{"formula": "cubic RuMoVNb", "sg": "F-43m", "xc": "r2SCAN", "⟨V_Bader⟩(Nb) [Å^3]": 13.3, "⟨V_Bader⟩(V) [Å^3]": 10.4, "⟨V_Bader⟩(Mo) [Å^3]": 17.2, "⟨V_Bader⟩(Ru) [Å^3]": 19.1}
{"formula": "orthorhombic In2Ag9Ca3", "sg": "Immm", "xc": "r2SCAN", "⟨V_Bader⟩(Ca) [Å^3]": 15.1, "⟨V_Bader⟩(Ag) [Å^3]": 24.0, "⟨V_Bader⟩(In) [Å^3]": 23.6}
{"formula": "orthorhombic La4O4Se2S", "sg": "Amm2", "xc": "r2SCAN", "⟨V_Bader⟩(La) [Å^3]": 19.8, "⟨V_Bader⟩(O) [Å^3]": 14.4, "⟨V_Bader⟩(Se) [Å^3]": 30.8, "⟨V_Bader⟩(S) [Å^3]": 29.6}
{"formula": "12R-lead diiodide", "sg": "R-3m", "xc": "r2SCAN+rVV10", "⟨V_Bader⟩(Pb) [Å^3]": 26.8, "⟨V_Bader⟩(I) [Å^3]": 49.8}
{"formula": "tetragonal Fe2MgSr4O6S2", "sg": "P-4m2", "xc": "r2SCAN", "⟨V_Bader⟩(Sr) [Å^3]": 16.6, "⟨V_Bader⟩(Mg) [Å^3]": 6.4, "⟨V_Bader⟩(Fe) [Å^3]": 8.3, "⟨V_Bader⟩(O) [Å^3]": 13.8, "⟨V_Bader⟩(S) [Å^3]": 34.8}
{"formula": "tetragonal Ir4ScLa2Si3", "sg": "P-4m2", "xc": "r2SCAN", "⟨V_Bader⟩(La) [Å^3]": 19.9, "⟨V_Bader⟩(Sc) [Å^3]": 10.3, "⟨V_Bader⟩(Ir) [Å^3]": 23.6, "⟨V_Bader⟩(Si) [Å^3]": 13.2}
{"formula": "triclinic V2Cu2BaO8", "sg": "P-1", "xc": "r2SCAN+U", "⟨V_Bader⟩(Ba) [Å^3]": 24.1, "⟨V_Bader⟩(Cu) [Å^3]": 9.0, "⟨V_Bader⟩(V) [Å^3]": 7.4, "⟨V_Bader⟩(O) [Å^3]": 14.0}
{"formula": "Sc2ZrFe", "sg": "Imm2", "xc": "r2SCAN", "⟨V_Bader⟩(Sc) [Å^3]": 13.7, "⟨V_Bader⟩(Zr) [Å^3]": 25.5, "⟨V_Bader⟩(Fe) [Å^3]": 26.9}
{"formula": "hexagonal RuTiP", "sg": "P-62m", "xc": "r2SCAN", "⟨V_Bader⟩(Ti) [Å^3]": 9.6, "⟨V_Bader⟩(Ru) [Å^3]": 15.8, "⟨V_Bader⟩(P) [Å^3]": 15.6}
{"formula": "orthorhombic GaAu8Y2", "sg": "Immm", "xc": "r2SCAN", "⟨V_Bader⟩(Y) [Å^3]": 13.9, "⟨V_Bader⟩(Au) [Å^3]": 21.9, "⟨V_Bader⟩(Ga) [Å^3]": 12.8}
{"formula": "CsHgCl2", "sg": "I4/mmm", "xc": "r2SCAN+rVV10", "⟨V_Bader⟩(Cs) [Å^3]": 35.3, "⟨V_Bader⟩(Hg) [Å^3]": 25.6, "⟨V_Bader⟩(Cl) [Å^3]": 30.9}
{"formula": "monoclinic MoNb3O8", "sg": "Cm", "xc": "r2SCAN+U", "⟨V_Bader⟩(Nb) [Å^3]": 10.4, "⟨V_Bader⟩(Mo) [Å^3]": 12.6, "⟨V_Bader⟩(O) [Å^3]": 14.5}
{"formula": "monoclinic V4Ti2C3S3", "sg": "C2/c", "xc": "r2SCAN", "⟨V_Bader⟩(Ti) [Å^3]": 8.3, "⟨V_Bader⟩(V) [Å^3]": 8.6, "⟨V_Bader⟩(C) [Å^3]": 11.9, "⟨V_Bader⟩(S) [Å^3]": 18.0}
{"formula": "hexagonal Rh6MoV", "sg": "P-6m2", "xc": "r2SCAN", "⟨V_Bader⟩(V) [Å^3]": 9.2, "⟨V_Bader⟩(Mo) [Å^3]": 12.3, "⟨V_Bader⟩(Rh) [Å^3]": 14.7}
{"formula": "orthorhombic Cu2Ni4Sr3P6", "sg": "Immm", "xc": "r2SCAN", "⟨V_Bader⟩(Sr) [Å^3]": 17.4, "⟨V_Bader⟩(Ni) [Å^3]": 12.5, "⟨V_Bader⟩(Cu) [Å^3]": 12.2, "⟨V_Bader⟩(P) [Å^3]": 20.3}
{"formula": "tetragonal Ti8Sr5Ba3O24", "sg": "P4/mmm", "xc": "r2SCAN", "⟨V_Bader⟩(Ba) [Å^3]": 20.0, "⟨V_Bader⟩(Sr) [Å^3]": 15.5, "⟨V_Bader⟩(Ti) [Å^3]": 6.8, "⟨V_Bader⟩(O) [Å^3]": 12.4}